DFT results

Task: estimate the BEEF-vdW result for CaPdCoP₂ (F222).
Answer: unit-cell volume 314.7 Å³ and number of formula units Z 4

Task: estimate the r2SCAN meta-GGA result for Mg₂OTe (P4/nmm).
Answer: unit-cell volume (Z = 2) 140.6 Å³

Q: What does r2SCAN meta-GGA give for CsCl-type CaTl (Pm-3m)?
A: The unit-cell volume (Z = 1) is 57.37 Å³.

Task: estimate the DFT (PBE) result for InAlO₃ (R32).
Answer: unit-cell volume (hexagonal axes) 330.1 Å³ and number of formula units Z 6

Task: estimate the r2SCAN meta-GGA result for SrRu₂B₂ (I4/mmm).
Answer: unit-cell volume (Z = 2) 167.5 Å³

Q: What does DFT (PBE) give for Rb2IBr (P4/mmm)?
A: The unit-cell volume is 164.4 Å³ and the number of atoms in the cell is 4.

Task: estimate the r2SCAN meta-GGA result for Ni5Zn2Si (I4/mmm).
Answer: unit-cell volume 176.3 Å³ and number of atoms in the cell 16

Task: estimate the DFT (PBE) result for BaTiS₃ (Amm2).
Answer: unit-cell volume (10 atoms) 229.8 Å³

Task: estimate the r2SCAN meta-GGA result for NiPdSi (P4/nmm).
Answer: unit-cell volume (6 atoms) 75.42 Å³

Q: What does DFT (PBE) give for Sr2PbO4-type Cd₂SnO₄?
A: The unit-cell volume is 184.8 Å³ and the number of atoms in the cell is 14.

Q: What does DFT-LDA give for SnPb₂Si₃Ge₆ (Cm)?
A: The unit-cell volume is 581.5 Å³ and the number of formula units Z is 2.

Q: What does PET-OMAD-S (machine-learned potential) give for antifluorite Rb₂Te?
A: The unit-cell volume (Z = 4) is 599.1 Å³.

Task: estimate the HSE06+D3(BJ) result for TaNb₆VSe₄ (I4mm).
Answer: unit-cell volume (Z = 2) 406.4 Å³ and volume per atom 16.93 Å³

Task: estimate the r2SCAN meta-GGA result for LaYCo17 (R3m).
Answer: unit-cell volume (hexagonal axes, 57 atoms) 731.9 Å³

Q: What does DFT (PBEsol) give for VTaC₂ (P-6)?
A: The unit-cell volume is 133.0 Å³ and the number of atoms in the cell is 12.

Q: What does r²SCAN+rVV10 give for In₄Te₄SeS (P1)?
A: The unit-cell volume is 334.8 Å³, the number of formula units Z is 1 and the volume per atom is 33.48 Å³.

Task: estimate the DFT (PBE) result for Ho6Mn6CoAl16 (Fm-3m).
Answer: unit-cell volume (116 atoms) 1996 Å³

Task: estimate the r2SCAN meta-GGA result for Pt₆ZnGa₈Ge₃ (P-4m2).
Answer: unit-cell volume 315.7 Å³, number of formula units Z 1 and volume per atom 17.54 Å³

Q: What does r²SCAN+rVV10 give for CsNO₃ (Pnma)?
A: The unit-cell volume is 354.8 Å³ and the number of formula units Z is 4.

Task: estimate the DFT (PBE) result for In3P2Sb (P3m1).
Answer: unit-cell volume (Z = 1) 178.2 Å³

Q: What does DFT (PBEsol) give for LiAgZnGeTe₄ (I-4)?
A: The unit-cell volume is 465.8 Å³ and the number of formula units Z is 2.

Task: estimate the r²SCAN+rVV10 result for Ba3MgTl (Cmcm).
Answer: unit-cell volume 874.4 Å³ and number of formula units Z 4

Q: What does DFT (PBE) give for CrCo₂B₄ (Immm)?
A: The unit-cell volume (Z = 2) is 107.2 Å³.

Task: estimate the r2SCAN meta-GGA result for Y₅ScN₆ (C2/m).
Answer: unit-cell volume 339.1 Å³ and number of formula units Z 2